Simulation summary

Task: estimate the PBE0 result for Fe$_2$MnGa intermetallic in #225.
Answer: E$_f$ -0.05 eV atom⁻¹

Q: What does r²SCAN+rVV10 give for YCu5O4 in P2/c?
A: The E$_f$ is -1.31 eV atom⁻¹.

Task: estimate the HSE result for Au$_2$SnBi intermetallic in #156 (remark: doubtful: it includes the strain energy of another functional's geometry).
Answer: E$_f$ -0.07 eV atom⁻¹

Q: What does r²SCAN give for PtSiSb in #61?
A: The E$_f$ is -0.52 eV atom⁻¹.

Q: What does r²SCAN+rVV10 give for Cs$_2$La$_3$BiTe$_4$ (cesium lanthanum bismuth telluride) in #65?
A: The E$_f$ is -1.62 eV atom⁻¹.

Q: What does r²SCAN give for Sc$_6$GaAl intermetallic in #123?
A: The E$_f$ is -0.31 eV atom⁻¹.

Q: What does r²SCAN give for Ni$_6$RhZn intermetallic in #123?
A: The E$_f$ is -0.06 eV atom⁻¹.

Task: estimate the r²SCAN result for TiNiCu2 in F-43m.
Answer: E$_f$ -0.15 eV atom⁻¹

Q: What does r²SCAN give for Al$_4$GeSb$_2$Se in #121?
A: The E$_f$ is -0.33 eV atom⁻¹.

Task: estimate the r²SCAN result for Sr2La2MgIn3 in R3m.
Answer: E$_f$ -0.47 eV atom⁻¹

Task: estimate the r²SCAN result for CaScAs (calcium scandium arsenide) in #139.
Answer: E$_f$ -1.13 eV atom⁻¹

Q: What does GGA-PBE give for cubic cobalt(II) oxide in #225?
A: The E$_f$ is -0.61 eV atom⁻¹.
Experiment gives it a formation enthalpy of -239.3 kJ/mol (cubic, 298 K).

Task: estimate the r²SCAN result for Hg$_2$Ge$_2$P$_3$As in #5.
Answer: E$_f$ 0.00 eV atom⁻¹

Task: estimate the r²SCAN+rVV10 result for Al3 Bi1 Te3 in #20.
Answer: E$_f$ -0.36 eV atom⁻¹

Task: estimate the r²SCAN+rVV10 result for TiGeTe$_3$ in #62.
Answer: E$_f$ -0.48 eV atom⁻¹

Task: estimate the r²SCAN-L result for As2 K3 S8 Sm1 in #15.
Answer: E$_f$ -1.04 eV atom⁻¹